indium (In) in R-3m, #166 by LDA → theoretical electronic band gap 0.00 eV [measured: In (I4/mmm): band gap 0 eV (a metal, no gap)]
TaOBr2 in C2/m, #12 by r2SCAN+rVV10 → atomic volume 22.6 Å³/atom
tetragonal potassium hexachlorostannate by GGA-PBE → theoretical electronic band gap 2.69 eV
Na2(OH)2·H2O in Amm2 by r2SCAN+D3 → E_form -1.31 eV/atom